[r2SCAN+rVV10 with HSE06 band edges] RbAgSe4 in P212121, I on Se's site, site 4a at 0.19 0.86 0.1: transition level above valence band (+1/0) = 0.82 eV, transition level below conduction band (+1/0) = 1.13 eV, transition level above valence band (0/-1) = 1.02 eV, transition level below conduction band (0/-1) = 0.93 eV
[HSE06 hybrid DFT] CsOH·3H2O in #14, F(O) defect, Wyck. 4e, frac. coords [0.3, 0.53, 0.11]: transition level above valence band (+1/-1) = 4.81 eV, transition level below conduction band (+1/-1) = 1.70 eV
[HSE06 hybrid DFT] ZrTiS4 in C2/m, S vacancy, site 4i at 0.12 0 0.77 (remark: further charges may be stable): transition level above valence band (+2/+1) = 0.80 eV, transition level below conduction band (+2/+1) = 0.32 eV
[HSE06 hybrid DFT] monoclinic hafnium oxide, Lu(Hf) defect: transition level above valence band (+1/0) = 0.24 eV, transition level below conduction band (+1/0) = 5.45 eV, transition level above valence band (0/-1) = 0.49 eV, transition level below conduction band (0/-1) = 5.20 eV
[r2SCAN with HSE06 band edges] AsP3Si2Zn2 in #5, V(Zn) defect (remark: further charges may be stable): transition level above valence band (+2/-1) = 0.26 eV, transition level below conduction band (+2/-1) = 1.64 eV, transition level above valence band (-1/-2) = 0.49 eV, transition level below conduction band (-1/-2) = 1.41 eV
[HSE06 hybrid DFT] Cd2HgMgS4 in #121, Hg(Cd) defect: transition level above valence band (+2/0) = 0.04 eV, transition level below conduction band (+2/0) = 2.18 eV
[r2SCAN+rVV10 with HSE06 band edges] K3NbSe4 in #62, As(Se) defect, 4c lattice site at (0.48, 0.25, 0.08) in reduced coordinates (remark: further charges may be stable): transition level above valence band (0/-1) = 1.49 eV, transition level below conduction band (0/-1) = 1.17 eV
[HSE06 hybrid DFT] AcFS in #129, N(S) defect (remark: further charges may be stable): transition level above valence band (+3/+2) = 0.16 eV, transition level below conduction band (+3/+2) = 2.75 eV, transition level above valence band (+2/+1) = 1.45 eV, transition level below conduction band (+2/+1) = 1.46 eV, transition level above valence band (+1/-1) = 1.60 eV, transition level below conduction band (+1/-1) = 1.32 eV
[HSE06 hybrid DFT] HgMg3S4 in #215, Al(Mg) defect: transition level above valence band (+1/0) = 2.93 eV, transition level below conduction band (+1/0) = 0.04 eV
[HSE06 hybrid DFT] BaIn2O4 in P21/m, Ni on In's site, site 2e at 0.84 0.25 0.89: transition level above valence band (+1/0) = 0.85 eV, transition level below conduction band (+1/0) = 2.85 eV, transition level above valence band (0/-1) = 1.65 eV, transition level below conduction band (0/-1) = 2.06 eV
[r2SCAN with HSE06 band edges] GaAl3N4 in Pmn21, Mg on Ga's site (remark: further charges may be stable): transition level above valence band (0/-1) = 0.92 eV, transition level below conduction band (0/-1) = 4.05 eV
[HSE06 hybrid DFT] K2NiF4-type dicalcium silicate, As(Si) defect: transition level above valence band (+1/-1) = 4.08 eV, transition level below conduction band (+1/-1) = 2.05 eV